Calculated properties

- manganese chromium aluminum boride (MnCr3Al2B4) (space group Cm): PBEsol conventional cell volume (Z = 2) 182.5 Å³
- Na2H2Cl3F (space group Pm): HSE06 conventional cell volume (Z = 1) 158.7 Å³, volume per atom 19.84 Å³
- magnesium cadmium mercury telluride (Mg3Cd2HgTe6) (space group P3m1): PBEsol conventional cell volume 405.8 Å³, number of atoms in the cell 12
- cadmium zinc oxide (CdZn5O6) (space group Pmm2): r2SCAN-L conventional cell volume 152.1 Å³, number of formula units Z 1
- MnCuAl4 intermetallic (space group I422): SevenNet-0 (machine-learned potential) conventional cell volume 182.0 Å³, number of formula units Z 2
- Ag2Zn(SCN)4 (space group C2/c): r²SCAN conventional cell volume (Z = 4) 1214 Å³, volume per atom 20.23 Å³
- Si4CGe3 (space group Cm): r²SCAN conventional cell volume 291.8 Å³, number of atoms in the cell 16
- chalcopyrite cadmium germanium arsenide: RPBE conventional cell volume (Z = 4) 434.7 Å³